Computed values

| Crystal | Functional | Remark | Theoretical optical band gap (Tauc) [eV] |
|---|---|---|---|
| amorphous Ge19Sn5Se76 | r²SCAN with HSE06's shift | a learned potential made the glass; this method failed a lab check: Tauc gap, between like materials | 1.663 |